Hf3GeO8 (#215), Al substitutional on Ge by HSE06 hybrid DFT → trap level Et − Ev (+1/−1) 1.07 eV, trap depth Ec − Et (+1/−1) 5.03 eV
TaNbMo6 (#38) by r2SCAN meta-GGA → occupation n_5d per Ta atom 3.9, occupied Ta 5d band center relative to the Fermi level -2.42 eV, occupation n_4d per Nb atom 4.2, occupied Nb 4d band center relative to the Fermi level -2.43 eV, occupation n_4d per Mo atom 5.2, occupied Mo 4d band center relative to the Fermi level -2.61 eV